1. Mn2SeTe (P3m1): DFT-PBEsol (remark: not the ground state) unit cell volume 109.8 Å³, number of atoms in the cell 4
2. Ir5W (Cmmm): r2SCAN+SOC unit cell volume 173.2 Å³, number of atoms in the cell 12
3. AlCuLa (P-62m): r2SCAN+rVV10+SOC unit cell volume (Z = 3) 189.2 Å³
4. Ga2IrCr (Fm-3m): PET-OMat-S (machine-learned potential) unit cell volume 228.5 Å³, number of formula units Z 4
5. HgI2 (R-3m): HSE06+D3(BJ) unit cell volume (hexagonal axes) 616.7 Å³, number of atoms in the cell 18, volume per atom 34.26 Å³
6. SbBN2 (Pmmn): DFT-PBE unit cell volume (8 atoms) 97.29 Å³
7. WSe3 (Pm-3m): DFT-PBE unit cell volume 121.1 Å³, number of formula units Z 1
8. Sr2OBr2 (Ibam): WC unit cell volume (Z = 4) 533.1 Å³